Task: estimate the DFT-r2SCAN result for U3Cu4Ge4 (Immm).
Answer: electronic density of states at the Fermi level N(EF) 0.45 per eV per atom

Q: What does DFT-r2SCAN give for FeIrNiTa (Pmmm)?
A: The plasma frequency ωp is 3.98 eV, the root-mean-square Fermi velocity is 4.68 ×10⁵ m/s, the resistivity–mean free path product (ρλ) is 16.0 ×10⁻¹⁶ Ω m², the lowest plasma frequency ωp is 3.87 eV, the maximum plasma frequency is 4.14 eV and the resistivity × MFP along the best axis is 14.2 ×10⁻¹⁶ Ω m².